Calculated properties

According to hybrid DFT (HSE06), Cu2O3 (R-3c) has a bulk modulus calculated with the HSE06 hybrid functional of 212 GPa, a modulus of rigidity from HSE06 of 113 GPa and an E (HSE06) of 287 GPa.